DFT results

| compound | space group | method | formation energy relative to the convex hull [meV per atom] | E_coh [eV per atom] | theoretical density [g/cm^3] |
|---|---|---|---|---|---|
| Al2Sr2GeO7 | P2_1, no. 4 | r²SCAN | 0.0 | 5.89 | 4.10 |